{"formula": "Fe2Ir5Mn", "sg": "Pbam, No. 55", "xc": "r2SCAN meta-GGA", "worst-axis ρ0λ [×10⁻¹⁶ Ω m²]": 29.5}
{"formula": "Y2Pd2In", "sg": "Cmmm", "xc": "r2SCAN meta-GGA", "worst-axis ρ0λ [×10⁻¹⁶ Ω m²]": 29.6}
{"formula": "CoRu2V", "sg": "P4/mmm, No. 123", "xc": "r2SCAN meta-GGA", "worst-axis ρ0λ [×10⁻¹⁶ Ω m²]": 7.72}
{"formula": "Al7Cu2Zr3", "sg": "R-3m, No. 166", "xc": "r2SCAN meta-GGA", "worst-axis ρ0λ [×10⁻¹⁶ Ω m²]": 30.7}
{"formula": "Hf2Na2S6Zr", "sg": "C2/m, No. 12", "xc": "r2SCAN meta-GGA", "worst-axis ρ0λ [×10⁻¹⁶ Ω m²]": 296}
{"formula": "Sc3Ir7B2", "sg": "Cmmm", "xc": "r2SCAN meta-GGA", "worst-axis ρ0λ [×10⁻¹⁶ Ω m²]": 33.2}
{"formula": "Ga4Rh2Y3", "sg": "C2/m, No. 12", "xc": "r2SCAN meta-GGA", "worst-axis ρ0λ [×10⁻¹⁶ Ω m²]": 28.9}
{"formula": "CuPt2Ti2", "sg": "P4/mbm, No. 127", "xc": "r2SCAN meta-GGA", "worst-axis ρ0λ [×10⁻¹⁶ Ω m²]": 20.6}
{"formula": "AgAl4Ca", "sg": "C2/m, No. 12", "xc": "r2SCAN meta-GGA", "worst-axis ρ0λ [×10⁻¹⁶ Ω m²]": 20.4}
{"formula": "AuFe2Rh", "sg": "P4/mmm, No. 123", "xc": "r2SCAN meta-GGA", "worst-axis ρ0λ [×10⁻¹⁶ Ω m²]": 9.35, "transport spin polarisation [%]": 36}
{"formula": "AgY2Zn5", "sg": "Cmcm, No. 63", "xc": "r2SCAN meta-GGA", "worst-axis ρ0λ [×10⁻¹⁶ Ω m²]": 34.0}
{"formula": "EuGe2Ir", "sg": "Cmcm, No. 63", "xc": "r2SCAN meta-GGA", "worst-axis ρ0λ [×10⁻¹⁶ Ω m²]": 26.3}
{"formula": "Ag4Au4Cu", "sg": "I4/mmm, No. 139", "xc": "r2SCAN meta-GGA", "worst-axis ρ0λ [×10⁻¹⁶ Ω m²]": 11.1}
{"formula": "ScSn2Y2", "sg": "P4/mbm, No. 127", "xc": "r2SCAN meta-GGA", "worst-axis ρ0λ [×10⁻¹⁶ Ω m²]": 52.8, "transport spin polarisation [%]": 9}
{"formula": "Co2Ir9Rh", "sg": "P4/mmm, No. 123", "xc": "r2SCAN meta-GGA", "worst-axis ρ0λ [×10⁻¹⁶ Ω m²]": 10.7}
{"formula": "CaS2Y", "sg": "P4/mmm, No. 123", "xc": "r2SCAN meta-GGA", "worst-axis ρ0λ [×10⁻¹⁶ Ω m²]": 19.0}